r²SCAN run on Fe₂Ga₃Mn (Cmmm, no. 65) finished: elongation of the equilibrium shape = 1.1, flatness of the equilibrium shape = 1.01, mean surface energy of the equilibrium shape = 1.27 J/m², formation energy of a 5 nm particle = -0.011 eV per atom, sphericity of the equilibrium shape = 0.88
r²SCAN+rVV10 run on ordered AlSb₀.₅As₀.₅ (P-4m2, no. 115) finished: elongation of the equilibrium shape = 1, flatness of the equilibrium shape = 1, share of the equilibrium shape on its main form of face = 64 %, mean surface energy of the equilibrium shape = 0.82 J/m², formation energy of a 5 nm particle = -0.212 eV per atom, sphericity of the equilibrium shape = 0.92
r²SCAN run on NaNb₈O₁₄ (Pbam, no. 55) finished: elongation of the equilibrium shape = 1.04, flatness of the equilibrium shape = 1.12, mean surface energy of the equilibrium shape = 1.264 J/m², formation energy of a 5 nm particle = -2.519 eV per atom, sphericity of the equilibrium shape = 0.94
r²SCAN run on CsScO2 (P63/mmc) finished: elongation of the equilibrium shape = 1, flatness of the equilibrium shape = 1.48, share of the equilibrium shape on its main form of face = 67 %, mean surface energy of the equilibrium shape = 0.27 J/m², formation energy of a 5 nm particle = -2.763 eV per atom, sphericity of the equilibrium shape = 0.89
r²SCAN+rVV10 run on Pt₈V (I4/mmm, no. 139) finished: elongation of the equilibrium shape = 1.1, flatness of the equilibrium shape = 1, share of the equilibrium shape on its main form of face = 50 %, mean surface energy of the equilibrium shape = 2.31 J/m², formation energy of a 5 nm particle = -0.022 eV per atom, sphericity of the equilibrium shape = 0.94
r²SCAN run on InIr₂O₆ (P2₁/m, no. 11) finished: elongation of the equilibrium shape = 1.092, flatness of the equilibrium shape = 1.33, share of the equilibrium shape on its main form of face = 27 %, mean surface energy of the equilibrium shape = 1.33 J/m², formation energy of a 5 nm particle = -0.934 eV per atom, sphericity of the equilibrium shape = 0.91
r²SCAN run on Ho5Sb3 (P63/mcm) finished: elongation of the equilibrium shape = 1, flatness of the equilibrium shape = 1.05, share of the equilibrium shape on its main form of face = 44 %, mean surface energy of the equilibrium shape = 0.98 J/m², formation energy of a 5 nm particle = -0.861 eV per atom, sphericity of the equilibrium shape = 0.95